Simulation summary

| compound | symmetry | method | unit cell volume [Å³] | number of formula units Z |
|---|---|---|---|---|
| Si₄Te₅Se₃ | P2₁/c, No. 14 | r²SCAN | 1731 | 4 |